Simulation summary

compound  symmetry  functional  result
CsI6Rb2Y  R3, #146  PET-MAD-S 1.6+D3(BJ) (machine-learned potential)  unit-cell volume (hexagonal axes, Z = 3) 1551 Å³; volume per atom 51.70 Å³
SnTaAsO6  P312  SOGGA  unit cell volume 105.9 Å³; number of formula units Z 1; volume per atom 11.77 Å³